DFT results

crystal & space group & system & theory & remark & result & experiment \\
\hline
Nb₂IrS₆ & C2/m, monoclinic & - & r2SCAN+rVV10 & - & reflection dip wavelength λ_dip 670 nm; dip reflectance 30 % & - \\
GaBP₂ & P3m1, trigonal & - & optB88-vdW & - & calculated lowest direct bandgap 0.518 eV & - \\
CuN₃ & I4₁/amd, tetragonal & - & r2SCAN+rVV10 & - & volume 11.4 Å^3/atom & - \\
LaPtGa₃ & Fmm2, orthorhombic & - & HISS & - & calculated electronic band gap 0.00 eV & - \\
Sr2NbN3 & C2/c & - & r2SCAN & - & a-axis CTE at room temperature 3.8 ppm/K; thermal expansion coefficient along the b axis at room temperature 12.2 ppm/K; linear thermal expansion coefficient along the c axis at room temperature 12.6 ppm/K & - \\
K₃Dy₂YTe₆ & C2/m, monoclinic & neutral K vacancy, at (0, 0.33, 0), Wyckoff 4g, in the K-rich regime & r2SCAN+rVV10 & - & formation energy 3.10 eV & - \\
Y₃Mg₃RhPtCu & P6̄, hexagonal & - & r2SCAN & - & CIE 1976 lightness 81; a* value 0.00; b* value 4; CIELAB chroma 4 & - \\
Cs₅CuPoO₂ & P4/mmm, tetragonal & - & r2SCAN+rVV10 & - & electron effective mass in the ab plane 0.75 m0; m_e* along c 0.39 m0 & - \\
1T-NbSe₂ & - & +3% shear, axes [0001] and [112̄0] & r2SCAN+D3(BJ) & - & density of states within about 0.2 eV of the Fermi energy 0.591 states/eV per atom; Fermi-surface average of v_F 4.618 10⁵ m/s; E_strained − E_unstrained 1.111 meV per atom; shearing stress 0.540 GPa & - \\
CdRuF₆ & R3̄, rhombohedral & - & r2SCAN & - & average Cd Bader charge 1.57 e; average Ru Bader charge 2.24 e; average F Bader charge -0.64 e & - \\
TlAg₂CrCl₈ & P2/m, monoclinic & - & r2SCAN+U+rVV10 & - & E_hull 30 meV per atom; crystal density 4.45 g/cc; spin-orbit-corrected formation energy per atom -0.929 eV per atom & - \\
Pb5STe4 & R-3m & +2.25% biaxial strain in the (11-20) plane & HSE06 & - & calculated lowest direct bandgap 1.096 eV & - \\
Rb2CuHgBr6 & P21/c & - & r2SCAN+U+rVV10 & - & volume 31.4 Å^3/atom & - \\
Ba2AgPuO6 & C2/m & - & r2SCAN+U & - & average Ag Bader charge 0.78 e; average Ba Bader charge 1.62 e; average Pu Bader charge 2.65 e; average O Bader charge -1.11 e & - \\
BaAg₂Ge₂ & I4/mmm, tetragonal & [100] axis strained uniaxially by +0.8% & r2SCAN & - & c 10.68 Å; crystal density 7.183 g/cc; average nearest-neighbor distance ⟨d_NN⟩ 2.791 Å; shortest Ge nearest-neighbour distance 2.508 Å; longest Ge bond length in the first coordination shell 2.729 Å; average lateral strain -0.207 % & unstrained BaAg2Ge2 (ThCr2Si2 type, I4/mmm): a = 4.58, c = 10.69 Å \\
Cu2ZnSnS4 & I-4 & Sb on Sn's site & r2SCAN with HSE06 band edges & - & (1+/0) CTL above the VBM 0.67 eV; (1+/0) CTL below the CBM 0.64 eV; (0/1-) CTL above the VBM 1.16 eV; (0/1-) CTL below the CBM 0.15 eV & - \\
Ca₂CuAu & Amm2, orthorhombic & - & r2SCAN & - & B_0 47 GPa & - \\
C₂₂H₂₅NO₅S & P1, triclinic & - & r2SCAN+rVV10 shifted to the HSE06 gap & - & refractive index in the long-wavelength limit 1.71; clamped-ion dielectric permittivity ε(∞) 2.92; index of refraction n for 589 nm light 1.74; Δn(λ → ∞) 0.150; optical birefringence at 589 nm 0.170; reciprocal dispersive power 29 & - \\
Ba₂VOF₆ & Cc, monoclinic & - & r2SCAN+U and HSE06 & - & elastic tensor component C44 32.5 GPa; elastic tensor component C55 30.2 GPa; elastic tensor component C66 31.7 GPa; elastic tensor component C15 -11.3 GPa; elastic tensor component C25 2.8 GPa; elastic tensor component C35 -6.1 GPa & - \\
ordered Hf₀.₀₆₂₅Zr₀.₈₇₅Ti₀.₀₆₂₅ & Amm2, orthorhombic & - & r2SCAN & - & calculated band gap in the presence of spin-orbit coupling 0.00 eV & - \\
AgZn₂In₂ & C2/c, monoclinic & - & r2SCAN & - & EFG tensor eigenvalue V_zz for In 4.21 ×10²¹ V/m²; EFG asymmetry parameter η at the In site 0.57; In quadrupolar coupling magnitude 78.6 MHz; highest nuclear quadrupole resonance frequency of indium 12.7 MHz & - \\
La2HfN2Se2 & I4/mmm & - & r2SCAN with spin–orbit coupling & The undoped crystal's own electrons and holes change the coefficient by 10 μV/K or more up to 10¹⁸ per cm³ at 900 K, and the second set's often at heavier doping and lower temperature too. Those values hang on the gap, and on giving electrons and holes the same relaxation time. r2SCAN usually makes a gap too narrow. HSE06 gives these bands a gap of 1.59 eV & ratio of a-axis electrical conductivity to relaxation time at 600 K without doping 0.00034 ×10¹⁸ per Ω m s; ratio of a-axis electrical conductivity to relaxation time at 900 K without doping 0.017 ×10¹⁸ per Ω m s; intrinsic σ/τ along c at 600 K 3e-05 ×10¹⁸ per Ω m s; intrinsic σ/τ along c at 900 K 0.0019 ×10¹⁸ per Ω m s & - \\
MgNi2Al & P4/mmm & (110) surface, 6.1 Å film & HSEsol & - & density of states within about 0.2 eV of the Fermi energy 0.432 states/eV per atom & - \\
Bi₃O₄At & P4/mmm, tetragonal & - & r2SCAN shifted to the HSE06 gap & - & calculated onset–gap separation (E_onset − E_gap) 0.62 eV; photon energy at which the direct absorption coefficient reaches 10 μm⁻¹ 3.24 eV; linear absorption coefficient (direct transitions, 589 nm) 4.8 per μm; ideal solar cell efficiency for a 0.5 μm thick absorber with direct absorption only 15.2 % & - \\